At the PBEsol-1/2 on O 2p and Zn 3d level, SrZn2O3 [Immm] (shells: O 2p Zn 3d) shows a DFT-1/2 band gap E_g (PBEsol, self-energy correction on O 2p and Zn 3d) of 3.71 eV.